DFT results

compound & theory & remark & highest-frequency Γ mode without LO–TO splitting [cm⁻¹] \\
\hline
NiAs-type platinum monobismuthide & DFT-PBEsol & without LO-TO splitting & 171 \\